First-principles data

[r2SCAN] SrPd2Ga4 (Pnma): formation energy = -0.63 eV per atom
[r2SCAN] YScAg2Sn2 (P3m1): average interband dielectric loss factor ε″ over the 800–2500 nm band = 15